First-principles data

LuHfN (space group P-6m2, #187); SevenNet-l3i5 (machine-learned potential); volume 16.9 Å³ per atom